Computed values

| Compound | Space group | Functional | Result |
|---|---|---|---|
| CsK3Cd2Sn2 | Pm | r2SCAN shifted to the HSE06 gap | RI (long-wavelength limit) 3.31; ε_inf 11.0; real refractive index (589 nm) 3.81; birefringence Δn at long wavelengths 0.809; optical birefringence at 589 nm 1.572; threshold energy for direct absorption of 1 per micrometer 0.76 eV |
| Cu₂CoF₆ | C2/m, #12 | r2SCAN+U shifted to the HSE06 gap | RI (long-wavelength limit) 1.59; ε_inf 2.52; real refractive index (589 nm) 1.61; birefringence Δn at long wavelengths 0.185; optical birefringence at 589 nm 0.217; Abbe number 31 |
| CuAuAl₂S₄ | I-42m, #121 | r2SCAN shifted to the HSE06 gap | RI (long-wavelength limit) 2.46; ε_inf 6.04; real refractive index (589 nm) 2.65; birefringence Δn at long wavelengths 0.073; optical birefringence at 589 nm 0.009; threshold energy for direct absorption of 1 per micrometer 2.18 eV |
| ZnSbF₅ | C2/c, #15 | r2SCAN shifted to the HSE06 gap | RI (long-wavelength limit) 1.61; ε_inf 2.61; real refractive index (589 nm) 1.64; birefringence Δn at long wavelengths 0.065; optical birefringence at 589 nm 0.069; Abbe number 40 |